DFT results

Within PET-MAD-S 1.6 (machine-learned potential), CdBeGeTe4 (space group #82) is found to have a lowest q = 0 optical phonon frequency ν_opt (minus sign if imaginary) of 53.59 cm⁻¹. MnCrTi (space group #107) was studied in HSE06, where its K_0 equals 226 GPa. The (001) surface of Ba4ZrN4 (space group P-1) (ending in Ba over BaN2) was studied in r2SCAN (remark: The ionisation energy lies outside the usual range, so it may be wrong), where its surface energy σ equals 0.7 J m⁻². Hf on the Ba site (Hf_Ba) in BaHfB2O6 (space group #167) was studied in DD-RSH-CAM, where its (+/2+) thermodynamic transition level above the valence band edge equals 5.39 eV, its (+/2+) thermodynamic transition level below the conduction band edge equals 3.29 eV, its (0/+) thermodynamic transition level above the valence band edge equals 6.24 eV, its (0/+) thermodynamic transition level below the conduction band edge equals 2.44 eV, its (−/0) thermodynamic transition level above the valence band edge equals 6.74 eV and its (−/0) thermodynamic transition level below the conduction band edge equals 1.94 eV. Hole transport in Sr3As4 (space group #43) was studied in r²SCAN+SOC (remark: The undoped crystal's own electrons and holes change the coefficient by 10 μV/K or more up to 10¹⁸ per cm³ at 600 K and up to 10¹⁹ at 900 K, and the second set's often at heavier doping and lower temperature too. Those values, of which some even have their sign reversed, hang on the gap, and on giving electrons and holes the same relaxation time. r2SCAN usually makes a gap too narrow. HSE06 gives these bands a gap of 1.12 eV), where its 300 K Seebeck coefficient when doped to 1e+18 carriers per cubic centimeter equals 622 μV K⁻¹, its 300 K Seebeck coefficient when doped to 1e+19 carriers per cubic centimeter equals 424 μV K⁻¹, its 300 K Seebeck coefficient when doped to 1e+20 carriers per cubic centimeter equals 230 μV K⁻¹ and its 300 K Seebeck coefficient when doped to 1e+21 carriers per cubic centimeter equals 60 μV K⁻¹. MoPd2Au2 (space group P-3m1) was studied in r2SCAN, where its volume per atom equals 16 Å³/atom. Within r²SCAN+D4, perfluoropentacene (C22F14) (space group P21/c) is found to have a magnetic moment of 0.0 Bohr magnetons per atom. Within MACE-MPA-0 (machine-learned potential), InAg2PdCo (space group #156) (+2.4% biaxial strain in the (0001) plane, other dimensions held) is found to have a lowest q = 0 optical phonon frequency ν_opt (minus sign if imaginary) of 66.46 cm⁻¹. Within r²SCAN+rVV10, rhombohedral La4Ti3O12(10-14) on tetragonal BaSrTi2O6(110) [perovskite (100)] is found to have an ideal work of separation of 1.69 J m⁻², a d_min (film–substrate) of 1.84 angstrom and an interface dipole potential of -1.32 eV. zincblende AlP (+3% biaxial strain in the (111) plane, other dimensions held) was studied in HSE06, where its calculated bandgap equals 2.3 eV. Measurements on unstrained AlP (zincblende, F-43m) find a band gap of 2.45 eV (298 K, indirect). Sn2OsNiNb2 (space group #122) was studied in r2SCAN, where its energy offset between the first and second valence bands equals 0.45 eV. CsK2Np3S8 (space group Pc) was studied in r²SCAN+rVV10, where its ⟨V_Bader⟩(Cs) equals 40.0 Å^3, its ⟨V_Bader⟩(K) equals 23.2 Å^3, its ⟨V_Bader⟩(Np) equals 19.3 Å^3 and its ⟨V_Bader⟩(S) equals 35.1 Å^3.